Within MACE-MPA-0 (machine-learned potential), Cu₅Sr (F4̄3m) is found to have a volume of the unit cell of 380.7 Å³, a number of atoms in the cell of 24 and a volume per atom of 15.86 Å³.
C18H16Cl2N4O2Te2 (P-1) was studied in r2SCAN+D3(BJ), where its cell volume (44 atoms) equals 520.2 Å³ and its volume per atom equals 11.82 Å³.
CuSr₂Ge₂ (C2/m) was studied in r²SCAN, where its cell volume V (20 atoms) equals 507.4 Å³.
Within r2SCAN+U, FeLiNa₂F₆ (Fm3̄m) is found to have a cell volume V of 462.4 Å³ and a number of formula units Z of 4.